Calculated properties

Within r²SCAN shifted to the HSE06 gap, MgP8N14 in Cmcm is found to have an E_onset (direct absorption, α = 1/μm) of 6.06 eV, a calculated optical absorption onset relative to Eg of 0.76 eV, an E_onset (direct absorption, α = 10/μm) of 6.49 eV, a 589 nm absorption coefficient due to k-conserving transitions of 0.00 per μm and a photovoltaic efficiency limit of a 0.5 μm film from direct optical transitions of 0.0 %.
Within r²SCAN+U shifted to the HSE06 gap, Fe2Cr(PO4)3 in #167 is found to have an E_onset (direct absorption, α = 1/μm) of 4.10 eV, a calculated optical absorption onset relative to Eg of 0.07 eV, an E_onset (direct absorption, α = 10/μm) of 4.34 eV, a 589 nm absorption coefficient due to k-conserving transitions of 0.00 per μm and a photovoltaic efficiency limit of a 0.5 μm film from direct optical transitions of 0.0 %.
Within r²SCAN shifted to the HSE06 gap, RbCdSbF6 in #143 is found to have an E_onset (direct absorption, α = 1/μm) of 5.54 eV, a calculated optical absorption onset relative to Eg of 0.18 eV, an E_onset (direct absorption, α = 10/μm) of 5.55 eV, a 589 nm absorption coefficient due to k-conserving transitions of 0.00 per μm and a photovoltaic efficiency limit of a 0.5 μm film from direct optical transitions of 0.0 %.
Within r²SCAN+rVV10 shifted to the HSE06 gap, C14H28Cu2O20 in #2 is found to have an E_onset (direct absorption, α = 1/μm) of 3.41 eV, a calculated optical absorption onset relative to Eg of 0.10 eV, an E_onset (direct absorption, α = 10/μm) of 4.65 eV, a 589 nm absorption coefficient due to k-conserving transitions of 0.00 per μm and a photovoltaic efficiency limit of a 0.5 μm film from direct optical transitions of 1.0 %.